{"compound": "V2RhPt5", "space_group": "Pbam", "method": "r2SCAN meta-GGA", "energy above the ground-state hull [meV per atom]": 0.0, "cohesion energy [eV atom⁻¹]": 5.91, "DOS at EF [per eV per atom]": 0.92, "unrenormalised electronic heat capacity coefficient [mJ/(mol K²)]": 17.36, "theoretical density [g/cm³]": 16.81, "formation energy per atom including spin-orbit coupling [eV atom⁻¹]": -0.504}
{"compound": "Fe13Pt3", "space_group": "Amm2", "method": "r2SCAN meta-GGA", "energy above the ground-state hull [meV per atom]": 33, "cohesion energy [eV atom⁻¹]": 4.99, "DOS at EF [per eV per atom]": 0.53, "unrenormalised electronic heat capacity coefficient [mJ/(mol K²)]": 19.8, "theoretical density [g/cm³]": 10.76, "formation energy per atom including spin-orbit coupling [eV atom⁻¹]": -0.137}
{"compound": "Fe7GaN2", "space_group": "Fm-3m", "method": "r2SCAN meta-GGA", "energy above the ground-state hull [meV per atom]": 123, "cohesion energy [eV atom⁻¹]": 4.57, "DOS at EF [per eV per atom]": 0.62, "unrenormalised electronic heat capacity coefficient [mJ/(mol K²)]": 14.6, "theoretical density [g/cm³]": 7.42}
{"compound": "Sc3AlO", "space_group": "Cmcm", "method": "r2SCAN meta-GGA", "energy above the ground-state hull [meV per atom]": 39, "cohesion energy [eV atom⁻¹]": 5.23, "DOS at EF [per eV per atom]": 0.63, "unrenormalised electronic heat capacity coefficient [mJ/(mol K²)]": 7.45, "theoretical density [g/cm³]": 3.45}
{"compound": "CaCuAl6", "space_group": "P4/mmm", "method": "r2SCAN meta-GGA", "energy above the ground-state hull [meV per atom]": 14, "cohesion energy [eV atom⁻¹]": 3.66, "DOS at EF [per eV per atom]": 0.18, "unrenormalised electronic heat capacity coefficient [mJ/(mol K²)]": 3.44, "theoretical density [g/cm³]": 2.95}
{"compound": "HfZr3Ni2", "space_group": "P4mm", "method": "r2SCAN meta-GGA", "energy above the ground-state hull [meV per atom]": 72, "cohesion energy [eV atom⁻¹]": 5.70, "DOS at EF [per eV per atom]": 0.72, "unrenormalised electronic heat capacity coefficient [mJ/(mol K²)]": 10.26, "theoretical density [g/cm³]": 8.60, "cohesive energy with SOC [eV atom⁻¹]": 5.57}
{"compound": "ScPdPtZn", "space_group": "F-43m", "method": "r2SCAN meta-GGA", "energy above the ground-state hull [meV per atom]": 30, "cohesion energy [eV atom⁻¹]": 4.75, "DOS at EF [per eV per atom]": 0.49, "unrenormalised electronic heat capacity coefficient [mJ/(mol K²)]": 4.64, "theoretical density [g/cm³]": 10.84, "formation energy per atom including spin-orbit coupling [eV atom⁻¹]": -0.910}
{"compound": "Ba3Rh2Hg2", "space_group": "C2/m", "method": "r2SCAN meta-GGA", "energy above the ground-state hull [meV per atom]": 0.0, "cohesion energy [eV atom⁻¹]": 2.99, "DOS at EF [per eV per atom]": 0.76, "unrenormalised electronic heat capacity coefficient [mJ/(mol K²)]": 12.53, "theoretical density [g/cm³]": 7.55, "formation energy per atom including spin-orbit coupling [eV atom⁻¹]": -0.459}
{"compound": "Hf2AuZn6", "space_group": "P-3m1", "method": "r2SCAN meta-GGA", "energy above the ground-state hull [meV per atom]": 84, "cohesion energy [eV atom⁻¹]": 2.98, "DOS at EF [per eV per atom]": 0.54, "unrenormalised electronic heat capacity coefficient [mJ/(mol K²)]": 11.52, "theoretical density [g/cm³]": 10.86, "formation energy per atom including spin-orbit coupling [eV atom⁻¹]": -0.207}
{"compound": "Zr6Ti4Al3Sb3", "space_group": "P-62m", "method": "r2SCAN meta-GGA", "energy above the ground-state hull [meV per atom]": 0.0, "cohesion energy [eV atom⁻¹]": 5.09, "DOS at EF [per eV per atom]": 0.52, "unrenormalised electronic heat capacity coefficient [mJ/(mol K²)]": 19.7, "theoretical density [g/cm³]": 6.19, "formation energy per atom including spin-orbit coupling [eV atom⁻¹]": -0.638}
{"compound": "CaYbZn4", "space_group": "Imm2", "method": "r2SCAN meta-GGA", "energy above the ground-state hull [meV per atom]": 4, "cohesion energy [eV atom⁻¹]": 2.01, "DOS at EF [per eV per atom]": 0.63, "unrenormalised electronic heat capacity coefficient [mJ/(mol K²)]": 8.94, "theoretical density [g/cm³]": 6.54, "formation energy per atom including spin-orbit coupling [eV atom⁻¹]": -0.354}
{"compound": "InSn4", "space_group": "Immm", "method": "r2SCAN meta-GGA", "energy above the ground-state hull [meV per atom]": 193, "cohesion energy [eV atom⁻¹]": 2.90, "DOS at EF [per eV per atom]": 0.44, "unrenormalised electronic heat capacity coefficient [mJ/(mol K²)]": 5.15, "theoretical density [g/cm³]": 7.18, "formation energy per atom including spin-orbit coupling [eV atom⁻¹]": 0.198}
{"compound": "HfAg5", "space_group": "C2/m", "method": "r2SCAN meta-GGA", "energy above the ground-state hull [meV per atom]": 107, "cohesion energy [eV atom⁻¹]": 3.38, "DOS at EF [per eV per atom]": 0.46, "unrenormalised electronic heat capacity coefficient [mJ/(mol K²)]": 6.48, "theoretical density [g/cm³]": 11.09, "formation energy per atom including spin-orbit coupling [eV atom⁻¹]": 0.069}
{"compound": "NiBi3Te", "space_group": "P21/m", "method": "r2SCAN+rVV10", "energy above the ground-state hull [meV per atom]": 68, "cohesion energy [eV atom⁻¹]": 3.05, "DOS at EF [per eV per atom]": 0.37, "unrenormalised electronic heat capacity coefficient [mJ/(mol K²)]": 4.35, "theoretical density [g/cm³]": 9.60, "formation energy per atom including spin-orbit coupling [eV atom⁻¹]": 0.007}
{"compound": "Pt2Ga3", "space_group": "P-3m1", "method": "r2SCAN meta-GGA", "energy above the ground-state hull [meV per atom]": 20, "cohesion energy [eV atom⁻¹]": 4.62, "DOS at EF [per eV per atom]": 0.25, "unrenormalised electronic heat capacity coefficient [mJ/(mol K²)]": 2.95, "theoretical density [g/cm³]": 12.17, "formation energy per atom including spin-orbit coupling [eV atom⁻¹]": -0.616}
{"compound": "LaRh3Sb2", "space_group": "C2/m", "method": "r2SCAN meta-GGA", "energy above the ground-state hull [meV per atom]": 0.0, "cohesion energy [eV atom⁻¹]": 5.05, "DOS at EF [per eV per atom]": 0.31, "unrenormalised electronic heat capacity coefficient [mJ/(mol K²)]": 4.44, "theoretical density [g/cm³]": 9.52, "formation energy per atom including spin-orbit coupling [eV atom⁻¹]": -0.817}
{"compound": "ScPdAgAl", "space_group": "F-43m", "method": "r2SCAN meta-GGA", "energy above the ground-state hull [meV per atom]": 49, "cohesion energy [eV atom⁻¹]": 4.27, "DOS at EF [per eV per atom]": 0.50, "unrenormalised electronic heat capacity coefficient [mJ/(mol K²)]": 4.68, "theoretical density [g/cm³]": 7.09}
{"compound": "MgCu8Sn3", "space_group": "P3m1", "method": "r2SCAN meta-GGA", "energy above the ground-state hull [meV per atom]": 80, "cohesion energy [eV atom⁻¹]": 3.53, "DOS at EF [per eV per atom]": 0.27, "unrenormalised electronic heat capacity coefficient [mJ/(mol K²)]": 7.8, "theoretical density [g/cm³]": 8.29, "formation energy per atom including spin-orbit coupling [eV atom⁻¹]": 0.024}
{"compound": "Y2Mn12P7", "space_group": "P-6", "method": "r2SCAN meta-GGA", "energy above the ground-state hull [meV per atom]": 0.0, "cohesion energy [eV atom⁻¹]": 4.13, "DOS at EF [per eV per atom]": 0.53, "unrenormalised electronic heat capacity coefficient [mJ/(mol K²)]": 26.2, "theoretical density [g/cm³]": 5.90}
{"compound": "La2AgAu3Ge4", "space_group": "P-4m2", "method": "r2SCAN meta-GGA", "energy above the ground-state hull [meV per atom]": 10, "cohesion energy [eV atom⁻¹]": 4.26, "DOS at EF [per eV per atom]": 0.29, "unrenormalised electronic heat capacity coefficient [mJ/(mol K²)]": 6.8, "theoretical density [g/cm³]": 9.98, "formation energy per atom including spin-orbit coupling [eV atom⁻¹]": -0.627}
{"compound": "Sr4AuBi2Sb2", "space_group": "C2/m", "method": "r2SCAN+rVV10", "energy above the ground-state hull [meV per atom]": 114, "cohesion energy [eV atom⁻¹]": 3.41, "DOS at EF [per eV per atom]": 0.09, "unrenormalised electronic heat capacity coefficient [mJ/(mol K²)]": 1.80, "theoretical density [g/cm³]": 6.41, "formation energy per atom including spin-orbit coupling [eV atom⁻¹]": -0.930}
{"compound": "Ti2PdSn", "space_group": "P4/mmm", "method": "r2SCAN meta-GGA", "energy above the ground-state hull [meV per atom]": 16, "cohesion energy [eV atom⁻¹]": 4.69, "DOS at EF [per eV per atom]": 0.56, "unrenormalised electronic heat capacity coefficient [mJ/(mol K²)]": 5.28, "theoretical density [g/cm³]": 7.71, "formation energy per atom including spin-orbit coupling [eV atom⁻¹]": -0.511}
{"compound": "ScTiRhPt", "space_group": "F-43m", "method": "r2SCAN meta-GGA", "energy above the ground-state hull [meV per atom]": 117, "cohesion energy [eV atom⁻¹]": 5.91, "DOS at EF [per eV per atom]": 0.95, "unrenormalised electronic heat capacity coefficient [mJ/(mol K²)]": 9.00, "theoretical density [g/cm³]": 10.02, "formation energy per atom including spin-orbit coupling [eV atom⁻¹]": -0.943}
{"compound": "Zr2CuSb3", "space_group": "P-4m2", "method": "r2SCAN meta-GGA", "energy above the ground-state hull [meV per atom]": 65, "cohesion energy [eV atom⁻¹]": 4.35, "DOS at EF [per eV per atom]": 0.45, "unrenormalised electronic heat capacity coefficient [mJ/(mol K²)]": 6.36, "theoretical density [g/cm³]": 7.63, "formation energy per atom including spin-orbit coupling [eV atom⁻¹]": -0.528}